Calculated properties

## orthorhombic MnSn2O5 (No. 63), ion: Cu, by: interstitial, directions: 1
a learned potential (on structures that it relaxed and DFT didn't) results
MLIP migration barrier of interstitial Cu along the lowest-energy path: 1.39 eV

## monoclinic MgInVO4 (No. 12)
r2SCAN+U results
spacing between the uppermost valence band and the next one of like spin: 0.01 eV

## rhombohedral LuNb6Cl18 (No. 148), V(Nb)⁰, Nb-rich
r2SCAN+rVV10 results
formation energy before geometry optimization: 5.76 eV
change in net magnetic moment: -1 μB

## RuW2AlN4 (P3m1)
PET-OMat-S (machine-learned potential) results
lowest q = 0 optical phonon frequency ν_opt (minus sign if imaginary): 54.40 cm-1

## Ti3Pt4Bi2Sb2 (I-42m)
r2SCAN shifted to the HSE06 gap results
computed onset energy in excess of the band gap Eg: 0.69 eV
direct absorption edge (α = 10 μm⁻¹): 1.84 eV
coefficient of direct absorption for 589 nm light: 30 per μm
theoretical maximum power conversion efficiency of a 0.5 μm thick solar cell from direct absorption: 14.3 %

## BaHg2TcF8 (P-1)
r2SCAN meta-GGA results
electron band mass: 32.00 m_0

## VCoNi14 (Amm2)
r2SCAN meta-GGA results
mean net atomic charge of V from Bader analysis: 1.11 e
mean net atomic charge of Co from Bader analysis: -0.02 e
mean net atomic charge of Ni from Bader analysis: -0.08 e

## tetragonal Cu2ZnTiS4 (No. 82), temperature: 300, bands: hse06, doping: 19
Boltzmann transport with scattering in proportion to the density of states (r2SCAN's bands fitted to HSE06's, with spin-orbit coupling) results
thermopower at n = 10¹⁹ cm⁻³ and T = 300 K with a scattering rate proportional to the density of states: -225 uV/K
Seebeck coefficient at 300 K and a hole concentration of 10¹⁹ cm⁻³ (scattering rate proportional to the DOS): 375 uV/K